When Cr3V in Immm is calculated with HSE06 hybrid DFT (remark: without LO-TO splitting), the ω_max(Γ) is 362 cm-1.

We ran r2SCAN+rVV10 on AlZnAsSe in P3m1 and found that its density is 4.52 g/cc, its energy relative to competing phases is 12 meV per atom and its atomization energy per atom is 3.50 eV/atom.

We ran r2SCAN+rVV10 on InBa2N in Cmcm and found that its volume-normalized absorption cross section of a small nanosphere in water (400–700 nm) is 21 μm²/μm³ and its volume-normalized absorption cross section of a small nanosphere in water (700–1350 nm) is 7.9 μm²/μm³.

We ran r2SCAN meta-GGA on the (110) surface of MgAlBO4 in Pnma (ending in BO over 2 O and O, from the bulk band edges) and found that its valence band maximum below the vacuum level is 8.08 eV.